Simulation summary

compound, space group, functional, remark, result
NbLaBa2O6, C2/m, DFT (PBE), -, unit cell volume 330.0 Å³; number of atoms in the cell 20
thallium bismuth telluride, R-3m, BLYP, -, unit-cell volume (hexagonal axes) 476.6 Å³; number of atoms in the cell 12
YAgAs, P63/mmc, DFT (LDA), -, volume of the conventional unit cell 118.9 Å³; number of formula units Z 2
Ni16Hf6Ge7, Fm-3m, DFT (r2SCAN), -, unit cell volume 1523 Å³; number of formula units Z 4
Sn7Ge, I-42m, DFT (LDA), -, cell volume V 402.0 Å³; number of formula units Z 2
protactinium monocarbide, Fm-3m, r²SCAN+rVV10, -, volume of the conventional unit cell 130.5 Å³; number of atoms in the cell 8
CuAgV2, P4mm, PET-MAD-S 1.6 (machine-learned potential), -, conventional cell volume 55.59 Å³; number of formula units Z 1
Pd4SiGe3, Pm, DFT (r2SCAN), -, unit cell volume (8 atoms) 126.5 Å³; volume per atom 15.81 Å³
Co2CaAs2, I4/mmm, DFT (PBE), -, cell volume (Z = 2) 165.6 Å³; volume per atom 16.56 Å³
GeSiC, P3m1, PET-MAD-S 1.6 (machine-learned potential), -, conventional cell volume (Z = 2) 97.10 Å³
CdMnTe2, I-42d, DFT (PBE), not the ground state, unit cell volume (16 atoms) 543.0 Å³
Ta2Os2K3O13, I4/mmm, DFT (r2SCAN), -, cell volume 493.6 Å³; number of formula units Z 2